Computed values

Hg2SeTe (space group Pmn21, no. 31) was studied in DFT-PBEsol, where its unit cell volume (8 atoms) equals 252.5 Å³ and its volume per atom equals 31.56 Å³. Within DFT-r2SCAN, Cs6Rb2HfSnO8 (space group P1, no. 1) is found to have a unit-cell volume of 455.4 Å³, a number of formula units Z of 1 and a volume per atom of 25.30 Å³. Within DFT-r2SCAN, La2O2(CN2) (space group P-3m1) is found to have a unit cell volume (7 atoms) of 116.4 Å³. Within PET-MAD-S 1.6 (machine-learned potential), B2 MgAu is found to have a cell volume (Z = 1) of 35.25 Å³. In2SbAs (space group R3m, no. 160) was studied in PET-OMAD-S (machine-learned potential), where its unit cell volume (hexagonal axes) equals 753.0 Å³, its number of formula units Z equals 6 and its volume per atom equals 31.37 Å³. Fe4Co3Pt (space group P4/mmm, no. 123) was studied in PET-OMat-S (machine-learned potential), where its unit-cell volume (8 atoms) equals 97.57 Å³ and its volume per atom equals 12.20 Å³. Ni2AuSn (space group Fm-3m, no. 225) was studied in DFT-PBE, where its cell volume equals 239.1 Å³ and its number of atoms in the cell equals 16. Sr3Ga2As4 (space group C2/c) was studied in r²SCANh, where its unit cell volume (36 atoms) equals 971.3 Å³. B20 NiSi was studied in RPBE, where its cell volume V equals 94.51 Å³ and its number of atoms in the cell equals 8. Within CHGNet 0.3.0 (machine-learned potential), CsScMnBr6 (space group P312, no. 149) is found to have a conventional cell volume (9 atoms) of 349.4 Å³ and a volume per atom of 38.82 Å³. MgCd2Zn2Te5 (space group Imm2, no. 44) was studied in PET-OMat-S (machine-learned potential), where its unit cell volume equals 663.3 Å³ and its number of formula units Z equals 2. Within MACE-MPA-0 (machine-learned potential), MnRu2PtNi4 (space group P4/mmm) is found to have a unit-cell volume of 101.3 Å³ and a number of atoms in the cell of 8.